Computed values

Task: estimate the DFT-r2SCAN result for Li2GaAlSe4 in I-4.
Answer: cell volume V 372.3 Å³ and number of formula units Z 2

Task: estimate the r²SCAN+D3(BJ) result for YNbSe2Te2 in P-6m2.
Answer: volume of the conventional unit cell 164.2 Å³ and number of atoms in the cell 6

Task: estimate the DFT-r2SCAN result for rubidium hexafluorohafnate(IV) in P-3m1.
Answer: unit cell volume 154.2 Å³ and number of formula units Z 1

Q: What does DFT-r2SCAN give for ZrFe4As2 in P42/mnm?
A: The cell volume (Z = 2) is 197.5 Å³ and the volume per atom is 14.11 Å³.

Q: What does r²SCAN+U give for CrTiF6 in I4/mmm?
A: The unit cell volume is 248.3 Å³ and the number of formula units Z is 2.

Task: estimate the MACE-MPA-0 (machine-learned potential) result for MnCo2B4 in Immm.
Answer: unit cell volume (Z = 2) 104.3 Å³ and volume per atom 7.447 Å³

Q: What does DFT-r2SCAN give for FrAu in Pm-3m?
A: The volume of the conventional unit cell (Z = 1) is 81.86 Å³.

Task: estimate the DFT-r2SCAN result for Li5Sr8In3 in Pm-3m.
Answer: cell volume (16 atoms) 566.9 Å³

Q: What does DFT-r2SCAN give for Pr3OsSi in Fmmm?
A: The cell volume (Z = 8) is 1042 Å³ and the volume per atom is 26.06 Å³.

Q: What does DFT-HSE06 give for Ba2TiPoO6 in Pmmn?
A: The volume of the conventional unit cell (Z = 2) is 298.6 Å³.

Task: estimate the DFT-r2SCAN result for NASICON-type BaZr4(PO4)6.
Answer: conventional cell volume (hexagonal axes) 1571 Å³, number of formula units Z 3 and volume per atom 14.96 Å³

Task: estimate the DFT-PBEsol result for Li2PbHfSe4 in Pmm2.
Answer: unit cell volume (Z = 1) 182.8 Å³ and volume per atom 22.85 Å³